Within r2SCAN meta-GGA, CoSbTe (P2₁3, #198) is found to have an E above hull of 43 meV atom⁻¹, an energy of cohesion of 3.32 eV/atom, a ρ of 8.39 g/cm3 and a formation energy with SOC of -0.130 eV/atom. Experiment gives CoSbTe (marcasite type, Pnnm) a density of 8.11 g/cm³ (298 K, X-ray density).
Y6PoO12 (R-3) was studied in r2SCAN meta-GGA, where its E above hull equals 0.0 meV atom⁻¹, its energy of cohesion equals 6.50 eV/atom, its ρ equals 5.86 g/cm3 and its formation energy with SOC equals -3.255 eV/atom.
monoclinic scandium oxyfluoride (P2₁/c, #14) was studied in r2SCAN meta-GGA, where its E above hull equals 0.0 meV atom⁻¹, its energy of cohesion equals 6.66 eV/atom and its ρ equals 3.87 g/cm3.
Within r2SCAN meta-GGA, Cu2S (Pn-3m) is found to have an E above hull of 101 meV atom⁻¹, an energy of cohesion of 3.70 eV/atom and a ρ of 4.47 g/cm3. Measurements on Cu2S (chalcocite, monoclinic, P21/c) find a density of 5.7 g/cm³. Measurements on Cu2S (phase not stated) find a cohesive energy of 3.55 eV per atom (heats of formation).
MgTi₃V₅O₁₆ (P1, #1) was studied in r2SCAN+U, where its E above hull equals 73 meV atom⁻¹ and its ρ equals 4.11 g/cm3.
Within r2SCAN+rVV10, HgPdCl6 (P-31c) is found to have an E above hull of 6 meV atom⁻¹, an energy of cohesion of 2.32 eV/atom, a ρ of 4.32 g/cm3 and a formation energy with SOC of -0.688 eV/atom.
Within r2SCAN meta-GGA, RbCaP3O9 (P-6c2) is found to have an E above hull of 0.0 meV atom⁻¹, an energy of cohesion of 5.38 eV/atom and a ρ of 2.76 g/cm3.
ZnPu₂F₈ (C2/m, #12) was studied in r2SCAN+U, where its E above hull equals 90 meV atom⁻¹ and its ρ equals 7.26 g/cm3.
Li₁₁Nb₁₂O₃₆ (P1, #1) was studied in r2SCAN meta-GGA, where its E above hull equals 29 meV atom⁻¹, its energy of cohesion equals 6.09 eV/atom and its ρ equals 4.60 g/cm3.
RbSr₂CdF₈ (Pmmm, #47) was studied in r2SCAN meta-GGA, where its E above hull equals 70 meV atom⁻¹, its energy of cohesion equals 4.22 eV/atom and its ρ equals 4.39 g/cm3.
C13H12F2N2O4 (Pc) was studied in r2SCAN+rVV10, where its E above hull equals 232 meV atom⁻¹, its energy of cohesion equals 5.02 eV/atom and its ρ equals 1.65 g/cm3.
Rb2Ca2UO6 (C2/m) was studied in r2SCAN meta-GGA, where its E above hull equals 34 meV atom⁻¹, its energy of cohesion equals 5.51 eV/atom, its ρ equals 4.79 g/cm3 and its formation energy with SOC equals -2.969 eV/atom.
CsCuS₄ (P1̄, #2) was studied in r2SCAN+rVV10, where its E above hull equals 15 meV atom⁻¹, its energy of cohesion equals 3.41 eV/atom and its ρ equals 3.47 g/cm3.
Within r2SCAN+U, βII-lithium cobalt silicate is found to have an E above hull of 0.0 meV atom⁻¹ and a ρ of 3.38 g/cm3.
Within r2SCAN meta-GGA, BaLaF6 (P-1) is found to have an E above hull of 65 meV atom⁻¹, an energy of cohesion of 5.18 eV/atom and a ρ of 5.08 g/cm3.
CsTlCO₃ (C2/m, #12) was studied in r2SCAN meta-GGA, where its E above hull equals 0.0 meV atom⁻¹, its energy of cohesion equals 4.71 eV/atom, its ρ equals 5.10 g/cm3 and its formation energy with SOC equals -1.539 eV/atom.